crystal	space group	method	result
K8CsBr	P4/nmm, no. 129	optB86b-vdW	unit-cell volume (20 atoms) 1319 Å³
BiInO2	P6_3/mmc, no. 194	PET-OMat-S (machine-learned potential)	volume of the unit cell 139.4 Å³; number of atoms in the cell 8
AlInSb2	P-4m2, no. 115	MACE-MPA-0+D3(BJ) (machine-learned potential)	unit-cell volume (4 atoms) 126.5 Å³
SrAg3	Pmmn	DFT (PBEsol)	conventional cell volume 186.7 Å³; number of formula units Z 2
La4Ba	I4/mmm, no. 139	PET-OMat-S (machine-learned potential)	conventional cell volume (10 atoms) 405.5 Å³
LuOTe	I4/mmm, no. 139	DFT (PBE)	cell volume 259.7 Å³; number of atoms in the cell 12
antimonselite (antimony triselenide)	-	r²SCAN+D4	unit-cell volume (Z = 4) 561.4 Å³; volume per atom 28.07 Å³
WGd6O12	R-3, no. 148	hybrid DFT (HSE06)	unit-cell volume (hexagonal axes, Z = 3) 803.7 Å³
TaLaCa2O6	I4/m, no. 87	PET-OMat-S (machine-learned potential)	unit cell volume (Z = 2) 295.7 Å³
Pb4SSe2Te	R3m	DFT (PBEsol)	cell volume V (hexagonal axes) 692.5 Å³; number of formula units Z 3; volume per atom 28.85 Å³
BiSbTeS2	P2_1/c, no. 14	r²SCAN+D4	unit-cell volume 574.8 Å³; number of formula units Z 4; volume per atom 28.74 Å³
Sc2RbCl6	C2/m, no. 12	r²SCAN+rVV10	cell volume V 532.1 Å³; number of atoms in the cell 18
hexagonal-diamond Ge	P63/mmc	DFT-LDA	conventional cell volume 89.16 Å³; number of atoms in the cell 4; volume per atom 22.29 Å³
ZrHf3O8	P-42m, no. 111	DFT (PBEsol)	cell volume 130.4 Å³; number of formula units Z 1
MgK4P2	R-3m, no. 166	DFT (r2SCAN)	unit cell volume (hexagonal axes, 21 atoms) 768.0 Å³
tantalum triselenide	P2_1/m, no. 11	r²SCAN+D3(BJ)	unit-cell volume 348.0 Å³; number of atoms in the cell 16; volume per atom 21.75 Å³